First-principles data

| formula | method | remark | result |
|---|---|---|---|
| SiO2(100) (I-42d)/tetragonal Cu2CdGeTe4(110) junction | r²SCAN+rVV10 with HSE06 band edges | - | valence band offset ΔEv (positive if lower in Cu2CdGeTe4) -5.22 eV; conduction band offset ΔEc (positive if lower in Cu2CdGeTe4) 2.08 eV |
| cubic PbSe(111)/monoclinic SrGeO3(10-1) junction | r²SCAN+rVV10 with HSE06 band edges | - | valence band offset ΔEv (positive if lower in SrGeO3) 3.76 eV |
| triclinic HfZrO4(001) [baddeleyite (001)]/cubic SrSe(100) junction, lattice match 2 | r²SCAN+rVV10 with HSE06 band edges | - | valence band offset ΔEv (positive if lower in SrSe) -2.50 eV; conduction band offset ΔEc (positive if lower in SrSe) -0.0743 eV |
| F-43m AlAs(110) on I-42d CuInSe2(110) | r²SCAN+rVV10 | - | valence band offset ΔEv (positive if lower in CuInSe2) -0.58 eV |
| cubic InP(110)/hexagonal Ba4Ta2O9(10-10) junction | r²SCAN+rVV10 with HSE06 band edges | - | valence band offset ΔEv (positive if lower in Ba4Ta2O9) 1.08 eV; conduction band offset ΔEc (positive if lower in Ba4Ta2O9) -3.13 eV |
| cubic NbFeSb(110)/orthorhombic Ca2Si(011) junction | r²SCAN+rVV10 with HSE06 band edges | - | valence band offset ΔEv (positive if lower in Ca2Si) -0.46 eV; conduction band offset ΔEc (positive if lower in Ca2Si) 0.12 eV |
| cubic MgO(100)/cubic NbFeSb(100) junction | r²SCAN+rVV10 with HSE06 band edges | - | valence band offset ΔEv (positive if lower in NbFeSb) -2.66 eV; conduction band offset ΔEc (positive if lower in NbFeSb) 2.78 eV |
| tetragonal Ba2ZnN2(101)/tetragonal Pr2O2Te(101) junction, lattice match 2 | r²SCAN+rVV10 with HSE06 band edges | 4f levels left out | valence band offset ΔEv (positive if lower in Pr2O2Te) -0.00455 eV; conduction band offset ΔEc (positive if lower in Pr2O2Te) -1.07 eV |